Simulation summary

| Compound | Symmetry | Theory | Remark | Result |
|---|---|---|---|---|
| ZnHg3S4 | Amm2 | GGA-PBEsol | - | volume of the conventional unit cell (16 atoms) 381.2 Å³ |
| HfTiNbSnB5 | Cmcm | r²SCAN | - | unit cell volume (36 atoms) 415.8 Å³ |
| RbBeCl3 | Cmc2_1 | r²SCAN | - | unit-cell volume (20 atoms) 535.9 Å³; volume per atom 26.79 Å³ |
| Sm3Ru2In | Cmcm | rev-vdW-DF2 | - | conventional cell volume (24 atoms) 541.2 Å³; volume per atom 22.55 Å³ |
| V2HfSi | Fm-3m | GGA-PBE | doubtful | unit cell volume 236.2 Å³; number of atoms in the cell 16 |
| sillenite-type Bi12GeO20 | - | r2SCAN+rVV10 | - | unit cell volume (Z = 2) 1034 Å³ |
| Ba3Er2P4S16 | Pbcn | r2SCAN0 | - | unit-cell volume (100 atoms) 2505 Å³ |
| Rh2MoO6 | P4_2/mnm | HSE | - | volume of the conventional unit cell (Z = 2) 190.3 Å³ |
| ScMnNi2 | P4/mmm | r²SCAN | - | cell volume V 55.24 Å³; number of atoms in the cell 4 |
| CuPd2PtO6 | Cmmm | r2SCAN+U | - | conventional cell volume (20 atoms) 220.6 Å³ |
| Ba2DySbO6 | Fm-3m | GGA-PBEsol | - | unit-cell volume 595.8 Å³; number of formula units Z 4 |
| CaMn6SiO12 | I41/acd | r2SCAN+U | - | unit-cell volume (160 atoms) 1706 Å³ |
| CuAu3F8 | C2/m | r2SCAN+rVV10 | - | unit-cell volume 336.1 Å³; number of formula units Z 2 |
| Ra4S3 | Pm-3m | r2SCAN+rVV10 | - | volume of the unit cell (Z = 1) 283.5 Å³ |
| Nb4PtZn | C2/m | GGA-PBEsol | - | unit cell volume 201.0 Å³; number of formula units Z 2 |
| Al3RuO6 | C2 | HSE | - | cell volume V (40 atoms) 357.2 Å³ |
| HfPd3 | Pm-3m | PET-OMat-S (machine-learned potential) | - | unit cell volume 64.34 Å³; number of formula units Z 1 |
| Ag2HgSiSeS3 | Cm | r²SCAN | - | volume of the conventional unit cell 370.1 Å³; number of atoms in the cell 16 |
| Li2O | Fddd | r²SCAN | - | unit cell volume (24 atoms) 199.0 Å³; volume per atom 8.290 Å³ |
| LiF | Fm-3m | WC | - | cell volume V 66.64 Å³; number of formula units Z 4 |
| Ca2ZrHO2 | P4/nmm | r2SCAN+rVV10 | - | volume of the unit cell 162.8 Å³; number of formula units Z 2 |
| SrHBr2 | Pm | r²SCAN | - | unit cell volume (8 atoms) 213.1 Å³ |
| MgSnO3 | R32 | PBE+D3(BJ) | - | volume of the unit cell (hexagonal axes, Z = 6) 349.6 Å³; volume per atom 11.65 Å³ |
| TiCo | Pm-3m | GGA-PBEsol | doubtful | unit cell volume (Z = 1) 25.15 Å³ |